Computed values

crystal  space group  case  method  n at 589 nm (for ħω < direct Eg)  optical birefringence at λ = 589 nm (provided ħω is below the direct bandgap)
AgZn2BO4  I-42m  gap: HSE06, wavelength: 589, thickness: 500  r²SCAN with independent particles and HSE06's gap, at 589 nm  2.03  0.040
MnGa2Se4 (manganese selenogallate)  I-4  gap: HSE06, wavelength: 589, thickness: 500  r²SCAN with independent particles and HSE06's gap, at 589 nm  2.70  0.009